DFT results

Crystal & Symmetry & System & Method & Remark & E$_{vac}$ − E$_{F}$ [eV] \\
\hline
Zn$_{2}$Co$_{3}$Nb$_{2}$(0001) surface & R$\bar{3}$m & 6.3-Å-thick slab & BLYP & - & 3.46 \\
La$_{4}$SbSe$_{2}$S(110) surface & Imma & 9.1-Å-thick slab & hybrid DFT (HSE06) & - & 2.57 \\
V4Al23 & P63/mmc & (10-11) surface, ending in 3 Al (out of 5 Al) over 3 Al, 2 Al, 2 V, VAl6, 2 V, 2 Al, 3 Al, 5 Al and VAl2 & DFT (r2SCAN) & - & 4.18 \\
NiNbSi(100) surface & P4/nmm & 8.8-Å-thick slab & DFT (PBEsol) & - & 4.43 \\
SnVO$_{4}$(110) surface & I4$_{1}$md & 9.2-Å-thick slab & DFT (PBEsol) & doubtful & 5.63 \\
AlPtIrMn$_{2}$Si(10$\bar{1}$) surface & P2$_{1}$/m & - & DFT (r2SCAN) & - & 4.41 \\
Zn$_{2}$Ir$_{3}$Si(100) surface & Cmmm & - & DFT (r2SCAN) & - & 5.08 \\
Mn$_{2}$SSe$_{2}$ & - & atomically thin sheet, parallel bilayer, Se-on-Se stacking & rVV10 & - & 5.41 \\
Mo$_{2}$WV$_{2}$(0001) surface & R$\bar{3}$m & 4.4-Å-thick slab & DFT (r2SCAN) & - & 3.59 \\
AlCu(001) surface & P2$_{1}$/m & terminated by a half layer of Al over Cu & DFT (r2SCAN) & - & 4.44 \\
NiAgAl3 & R3m & (11-20) surface, 7.1 Å film & DFT (PBEsol) & - & 4.19 \\
Sn$_{3}$Pr$_{5}$(10$\bar{1}$0) surface & P6$_{3}$/mcm & terminated by Sn over Pr & DFT (r2SCAN) & - & 4.07 \\
Mg$_{2}$BaSi$_{2}$(103) surface & I4/mmm & terminated by Mg over Si & DFT (r2SCAN) & - & 3.26 \\
PtY$_{2}$(011) surface & Pnma & - & DFT (r2SCAN) & - & 2.85 \\
D1a Ni$_{4}$W(101) surface & - & spin-unpolarized & DFT (r2SCAN) & - & 4.74 \\
InSr(111) surface & Fdd2 & terminated by a half layer of In over Sr & DFT (r2SCAN) & - & 3.12 \\
Ni$_{2}$Nb(10$\bar{1}$0) surface & P6$_{3}$/mmc & 8.2-Å-thick slab & DFT (PBEsol) & - & 4.39 \\
In$_{4}$AgSr(112) surface & Cmcm & - & r2SCAN+rVV10 & - & 3.89 \\
Bi$_{2}$La$_{3}$S(11$\bar{2}$0) surface & P$\bar{3}$m1 & 8.9-Å-thick slab & DFT (r2SCAN) & doubtful & 3.22 \\
half-Heusler PtScSb(110) surface & - & - & DFT (r2SCAN) & - & 3.90 \\
Mo$_{2}$VO$_{6}$(001) surface & P4$_{2}$/mnm & terminated by a half layer of VO$_{2}$ over Mo & DFT (r2SCAN) & - & 4.26 \\
Pt$_{2}$LaLi$_{3}$(0001) surface & P6/mmm & - & DFT (r2SCAN) & - & 2.86 \\
Sn$_{3}$NiCo$_{2}$(001) surface & Cmmm & - & DFT (r2SCAN) & - & 4.65 \\
Ru$_{3}$VSi$_{2}$(110) surface & P4/mmm & 6.2-Å-thick slab & DFT (PBEsol) & - & 4.84 \\